DFT results

compound & space group & method & result \\
\hline
Mg$_5$In$_2$Sn & I4/mmm & r2SCAN & states at Fermi level with spin-orbit coupling 0.38 per eV per atom \\
CH$_4$CsN$_3$ & Pnma & r2SCAN+rVV10 & bulk modulus 28 GPa \\